First-principles data

compound  space group  method  result
VMoPt6  C2/m  r2SCAN  unit cell volume (16 atoms) 240.2 Å³
FeCo3  P63/mmc  r2SCAN  cell volume (8 atoms) 88.65 Å³; volume per atom 11.08 Å³
Co2NiSi6  I4/mmm  GFN1-xTB (tight binding)  unit cell volume (18 atoms) 251.9 Å³; volume per atom 13.99 Å³
Ca2Pd2Au3  C2/m  r2SCAN  conventional cell volume (Z = 2) 283.2 Å³; volume per atom 20.23 Å³
perovskite KMgF3  Pm-3m  PBEsol  volume of the unit cell (Z = 1) 63.59 Å³; volume per atom 12.72 Å³
YHfTiRh3  I4/mmm  r2SCAN  unit cell volume (24 atoms) 417.6 Å³
C14H24N6Rb2  P-1  r2SCAN+rVV10  unit-cell volume 405.7 Å³; number of formula units Z 1
Zr2CS MAX phase  -  r2SCAN  cell volume 123.8 Å³; number of formula units Z 2